Calculated properties

* BaBi2O6 in No. 70, (010) slab, outermost layer BaBi2O6, subsurface BaBi2O6: DFT-r2SCAN specific surface energy 0.75 J m⁻²